Simulation summary

Boltzmann equation in PET-MAD, on a structure that the potential relaxed and DFT didn't gives trigonal Sr<sub>2</sub>Al<sub>2</sub>HfGeB<sub>2</sub>O<sub>12</sub> [P-3] (temperature: 300) a share of the lattice thermal conductivity that is tunnelling between modes at 300 K by the Boltzmann equation in a learned potential of 15.37 %, a share of the heat-carrying phonons' scattering that is by four-phonon collisions at 300 K by the Boltzmann equation in a learned potential of 13.9 %, a free path beyond which half of the heat is carried at 300 K by the Boltzmann equation in a learned potential of 6.2 nm, a lattice thermal conductivity along a at 300 K by the Boltzmann equation in a learned potential of 3.84 W/(m K), a lattice thermal conductivity along b at 300 K by the Boltzmann equation in a learned potential of 3.84 W/(m K) and a lattice thermal conductivity along c at 300 K by the Boltzmann equation in a learned potential of 1.37 W/(m K).

Boltzmann equation in PET-MAD, on a structure that the potential relaxed and DFT didn't gives orthorhombic Rb<sub>3</sub>YBi<sub>2</sub> [Ibam] (temperature: 300) a share of the lattice thermal conductivity that is tunnelling between modes at 300 K by the Boltzmann equation in a learned potential of 10.71 %, a share of the heat-carrying phonons' scattering that is by four-phonon collisions at 300 K by the Boltzmann equation in a learned potential of 18.5 %, a free path beyond which half of the heat is carried at 300 K by the Boltzmann equation in a learned potential of 14.5 nm, a lattice thermal conductivity along a at 300 K by the Boltzmann equation in a learned potential of 0.49 W/(m K), a lattice thermal conductivity along b at 300 K by the Boltzmann equation in a learned potential of 0.41 W/(m K) and a lattice thermal conductivity along c at 300 K by the Boltzmann equation in a learned potential of 0.85 W/(m K).

Boltzmann equation in PET-MAD, on a structure that the potential relaxed and DFT didn't predicts that tetragonal PtS [P4<sub>2</sub>/mmc] (temperature: 300) has a share of the lattice thermal conductivity that is tunnelling between modes at 300 K by the Boltzmann equation in a learned potential of 0.00 %, a share of the heat-carrying phonons' scattering that is by four-phonon collisions at 300 K by the Boltzmann equation in a learned potential of 11.0 %, a free path beyond which half of the heat is carried at 300 K by the Boltzmann equation in a learned potential of 155.7 nm, a lattice thermal conductivity along a at 300 K by the Boltzmann equation in a learned potential of 62.73 W/(m K), a lattice thermal conductivity along b at 300 K by the Boltzmann equation in a learned potential of 62.73 W/(m K) and a lattice thermal conductivity along c at 300 K by the Boltzmann equation in a learned potential of 54.39 W/(m K).

Boltzmann equation in PET-MAD, on a structure that the potential relaxed and DFT didn't gives trigonal CdInPS [P3m1] (temperature: 300) a share of the lattice thermal conductivity that is tunnelling between modes at 300 K by the Boltzmann equation in a learned potential of 0.13 %, a share of the heat-carrying phonons' scattering that is by four-phonon collisions at 300 K by the Boltzmann equation in a learned potential of 24.0 %, a free path beyond which half of the heat is carried at 300 K by the Boltzmann equation in a learned potential of 224.7 nm, a lattice thermal conductivity along a at 300 K by the Boltzmann equation in a learned potential of 18.12 W/(m K), a lattice thermal conductivity along b at 300 K by the Boltzmann equation in a learned potential of 18.12 W/(m K) and a lattice thermal conductivity along c at 300 K by the Boltzmann equation in a learned potential of 17.74 W/(m K).

Boltzmann equation in PET-MAD, on a structure that the potential relaxed and DFT didn't predicts that cubic VFeRuAl [F-43m] (temperature: 300) has a share of the lattice thermal conductivity that is tunnelling between modes at 300 K by the Boltzmann equation in a learned potential of 0.00 %, a share of the heat-carrying phonons' scattering that is by four-phonon collisions at 300 K by the Boltzmann equation in a learned potential of 4.0 %, a free path beyond which half of the heat is carried at 300 K by the Boltzmann equation in a learned potential of 74.3 nm, a lattice thermal conductivity along a at 300 K by the Boltzmann equation in a learned potential of 35.00 W/(m K), a lattice thermal conductivity along b at 300 K by the Boltzmann equation in a learned potential of 35.00 W/(m K) and a lattice thermal conductivity along c at 300 K by the Boltzmann equation in a learned potential of 35.00 W/(m K).

Boltzmann equation in PET-MAD, on a structure that the potential relaxed and DFT didn't predicts that tetragonal NbVO<sub>5</sub> [P4/n] (temperature: 300) has a share of the lattice thermal conductivity that is tunnelling between modes at 300 K by the Boltzmann equation in a learned potential of 7.73 %, a share of the heat-carrying phonons' scattering that is by four-phonon collisions at 300 K by the Boltzmann equation in a learned potential of 10.7 %, a free path beyond which half of the heat is carried at 300 K by the Boltzmann equation in a learned potential of 19.8 nm, a lattice thermal conductivity along a at 300 K by the Boltzmann equation in a learned potential of 5.94 W/(m K), a lattice thermal conductivity along b at 300 K by the Boltzmann equation in a learned potential of 5.94 W/(m K) and a lattice thermal conductivity along c at 300 K by the Boltzmann equation in a learned potential of 3.27 W/(m K).

Boltzmann equation in PET-MAD, on a structure that the potential relaxed and DFT didn't gives tetragonal Mg<sub>2</sub>SnAs<sub>2</sub>Se [I-4m2] (temperature: 300) a share of the lattice thermal conductivity that is tunnelling between modes at 300 K by the Boltzmann equation in a learned potential of 0.47 %, a share of the heat-carrying phonons' scattering that is by four-phonon collisions at 300 K by the Boltzmann equation in a learned potential of 11.2 %, a free path beyond which half of the heat is carried at 300 K by the Boltzmann equation in a learned potential of 104.4 nm, a lattice thermal conductivity along a at 300 K by the Boltzmann equation in a learned potential of 17.88 W/(m K), a lattice thermal conductivity along b at 300 K by the Boltzmann equation in a learned potential of 17.88 W/(m K) and a lattice thermal conductivity along c at 300 K by the Boltzmann equation in a learned potential of 9.38 W/(m K).

Boltzmann equation in PET-MAD, on a structure that the potential relaxed and DFT didn't predicts that orthorhombic Al<sub>2</sub>S<sub>3</sub> [Cmc2<sub>1</sub>] (temperature: 300) has a share of the lattice thermal conductivity that is tunnelling between modes at 300 K by the Boltzmann equation in a learned potential of 1.42 %, a share of the heat-carrying phonons' scattering that is by four-phonon collisions at 300 K by the Boltzmann equation in a learned potential of 9.9 %, a free path beyond which half of the heat is carried at 300 K by the Boltzmann equation in a learned potential of 63.1 nm, a lattice thermal conductivity along a at 300 K by the Boltzmann equation in a learned potential of 9.31 W/(m K), a lattice thermal conductivity along b at 300 K by the Boltzmann equation in a learned potential of 11.23 W/(m K) and a lattice thermal conductivity along c at 300 K by the Boltzmann equation in a learned potential of 14.15 W/(m K).

Boltzmann equation in PET-MAD, on a structure that the potential relaxed and DFT didn't predicts that RaPo [P63/mmc] (temperature: 300) has a share of the lattice thermal conductivity that is tunnelling between modes at 300 K by the Boltzmann equation in a learned potential of 9.13 %, a share of the heat-carrying phonons' scattering that is by four-phonon collisions at 300 K by the Boltzmann equation in a learned potential of 17.3 %, a free path beyond which half of the heat is carried at 300 K by the Boltzmann equation in a learned potential of 9.8 nm, a lattice thermal conductivity along a at 300 K by the Boltzmann equation in a learned potential of 1.08 W/(m K), a lattice thermal conductivity along b at 300 K by the Boltzmann equation in a learned potential of 1.08 W/(m K) and a lattice thermal conductivity along c at 300 K by the Boltzmann equation in a learned potential of 0.88 W/(m K).

Boltzmann equation in PET-MAD, on a structure that the potential relaxed and DFT didn't gives rhombohedral AuGaO<sub>2</sub> [R-3m] (temperature: 300, grain: 50) a share of the lattice thermal conductivity that is tunnelling between modes at 300 K by the Boltzmann equation in a learned potential of 0.89 %, a share of the heat-carrying phonons' scattering that is by four-phonon collisions at 300 K by the Boltzmann equation in a learned potential of 11.1 %, a free path beyond which half of the heat is carried at 300 K by the Boltzmann equation in a learned potential of 64.0 nm, a lattice thermal conductivity along a at 300 K by the Boltzmann equation in a learned potential of 19.16 W/(m K), a lattice thermal conductivity along b at 300 K by the Boltzmann equation in a learned potential of 19.16 W/(m K) and a lattice thermal conductivity along c at 300 K by the Boltzmann equation in a learned potential of 30.65 W/(m K).

Boltzmann equation in PET-MAD, on a structure that the potential relaxed and DFT didn't predicts that ZnBeTe2 [P-4m2] (temperature: 300) has a share of the lattice thermal conductivity that is tunnelling between modes at 300 K by the Boltzmann equation in a learned potential of 0.46 %, a share of the heat-carrying phonons' scattering that is by four-phonon collisions at 300 K by the Boltzmann equation in a learned potential of 9.2 %, a free path beyond which half of the heat is carried at 300 K by the Boltzmann equation in a learned potential of 341.2 nm, a lattice thermal conductivity along a at 300 K by the Boltzmann equation in a learned potential of 22.35 W/(m K), a lattice thermal conductivity along b at 300 K by the Boltzmann equation in a learned potential of 22.35 W/(m K) and a lattice thermal conductivity along c at 300 K by the Boltzmann equation in a learned potential of 16.46 W/(m K).

Boltzmann equation in PET-OMat, on a structure that the potential relaxed and DFT didn't predicts that trigonal Ni<sub>6</sub>O<sub>7</sub> [P-3m1] (temperature: 300) has a share of the lattice thermal conductivity that is tunnelling between modes at 300 K by the Boltzmann equation in a learned potential of 3.60 %, a share of the heat-carrying phonons' scattering that is by four-phonon collisions at 300 K by the Boltzmann equation in a learned potential of 7.3 %, a free path beyond which half of the heat is carried at 300 K by the Boltzmann equation in a learned potential of 64.0 nm, a lattice thermal conductivity along a at 300 K by the Boltzmann equation in a learned potential of 19.26 W/(m K), a lattice thermal conductivity along b at 300 K by the Boltzmann equation in a learned potential of 19.26 W/(m K) and a lattice thermal conductivity along c at 300 K by the Boltzmann equation in a learned potential of 19.81 W/(m K).